Ba2SnZrO6 (P4/mmm) / MACE-MPA-0 (machine-learned potential) / volume of the conventional unit cell 150.4 Å³ / number of atoms in the cell 10 / volume per atom 15.04 Å³
Ra9Hg2Se9 (I4/mmm) / r²SCAN+rVV10 / conventional cell volume (40 atoms) 1516 Å³
Ge13C (Imm2) / PET-OMAD-S (machine-learned potential) / unit cell volume (Z = 2) 585.4 Å³
La2Ce2O7 (Fd-3m) / r2SCAN meta-GGA / unit cell volume (88 atoms) 1400 Å³ / volume per atom 15.91 Å³
Fr3Ag2F6 (I4/mmm) / r2SCAN meta-GGA / unit cell volume (Z = 2) 484.2 Å³
GeHfO4 (Cmmm) / MACE-MPA-0+D3(BJ) (machine-learned potential) / unit cell volume (Z = 2) 132.3 Å³
InGa3BBi5 (R3m) / BLYP / unit cell volume (hexagonal axes, 30 atoms) 1050 Å³
Bi2OSe2 (Cmc2_1) / mBEEF / unit-cell volume 512.0 Å³ / number of atoms in the cell 20
Ge5SSe2Te2 (R3m) / r2SCAN meta-GGA (remark: doubtful: it relaxed to a cell whose proportions differ from the given one's by over 8%) / unit cell volume (hexagonal axes) 745.5 Å³ / number of atoms in the cell 30
hexagonal La2O2S (P-3m1) / r2SCAN meta-GGA / volume of the unit cell (5 atoms) 99.35 Å³ / volume per atom 19.87 Å³
Mn2BiVO6 (Cmcm) / PBE+U / unit cell volume (40 atoms) 600.8 Å³
GaSeS (Pmna) / GGA-PBEsol (remark: doubtful: it relaxed to a cell whose proportions differ from the given one's by over 8%) / unit-cell volume (12 atoms) 279.7 Å³
Ac2GaRhO6 (R-3) / r2SCAN meta-GGA / unit cell volume (hexagonal axes, Z = 3) 379.8 Å³
NaNiVO4 (R-3) / r2SCAN meta-GGA / unit cell volume (hexagonal axes) 559.9 Å³ / number of formula units Z 6
RbAg3In2 (Cmcm) / r2SCAN meta-GGA / unit cell volume (Z = 4) 634.8 Å³
Rb5H4At (C2/m) / r²SCAN+rVV10 / cell volume (20 atoms) 648.6 Å³
PN2F5 (P1) / PET-MAD-S 1.6+D3(BJ) (machine-learned potential) / unit cell volume (8 atoms) 122.6 Å³ / volume per atom 15.33 Å³
chalcopyrite cadmium tin diarsenide / HSE06+D3 / volume of the unit cell 434.6 Å³ / number of atoms in the cell 16
PtSbSe (P3m1) / MS-PBEl / unit cell volume 65.26 Å³ / number of atoms in the cell 3
In5Ga3As8 (Pm) / GGA-PBEsol / volume of the unit cell (16 atoms) 418.3 Å³
Pb2SrCaTe4 (P2/m) / MACE-MPA-0 (machine-learned potential) / unit cell volume (8 atoms) 285.7 Å³
Ca2Rh3As (R-3m) / mBEEF / volume of the conventional unit cell (hexagonal axes, 18 atoms) 314.8 Å³
YSc2GaN (P4/mmm) / GGA-PBEsol / unit-cell volume (Z = 1) 88.96 Å³
MgHg8Zn3S12 (Fmm2) / r2SCAN meta-GGA / conventional cell volume (96 atoms) 2298 Å³